First-principles data

compound  symmetry  functional  isochoric heat capacity (50 K) [J/(mol K)]  isochoric heat capacity (100 K) [J/(mol K)]  isochoric heat capacity (200 K) [J/(mol K)]  isochoric heat capacity (298 K) [J/(mol K)]  isochoric heat capacity (600 K) [J/(mol K)]  isochoric heat capacity (1000 K) [J/(mol K)]
Heusler Pd2MnAl  #225  r²SCAN  28.8  62.4  86.8  93.6  98.0  99.2
Si3C  #115  r²SCAN  4.8  20.8  51.6  70.8  90.8  96.4